Computed values

## orthorhombic Au6SnBi in Pmm2
GGA-PBEsol results
unit-cell volume (8 atoms): 157.6 Å³

## GaAlS3 in Pnma
r²SCAN results
unit-cell volume (Z = 4): 417.8 Å³

## hexagonal Ge2Bi2Te5 in P-3m1
rVV10 results
unit-cell volume (9 atoms): 294.1 Å³

## orthorhombic RbAgZrS3 in Cmcm
r²SCAN results
unit-cell volume: 581.3 Å³
number of formula units Z: 4

## monoclinic Sc2CrMoN5 in C2/m
r²SCAN results
unit-cell volume (36 atoms): 413.3 Å³
volume per atom: 11.48 Å³

## tetragonal NiAl2 in I4/mcm
HISS results
unit-cell volume (12 atoms): 163.3 Å³

## orthorhombic chromous orthosilicate in Fddd
optB86b-vdW results
unit-cell volume (Z = 8): 605.4 Å³
volume per atom: 10.81 Å³

## rhombohedral CsScSe2 in R-3m
r²SCAN results
unit-cell volume (hexagonal axes, 12 atoms): 352.7 Å³

## FeSi-type osmium monosilicide
r²SCAN results
unit-cell volume (8 atoms): 107.7 Å³

## Ge3Si2C3 in Fmm2
GGA-PBEsol results
unit-cell volume (Z = 4): 425.7 Å³

## rhombohedral Ta3Nb4Co6 in R-3m
r²SCAN results
unit-cell volume (hexagonal axes): 548.8 Å³
number of formula units Z: 3

## tetragonal ScKTe2 in P-42_1m
DFT-LDA results
unit-cell volume (Z = 2): 244.7 Å³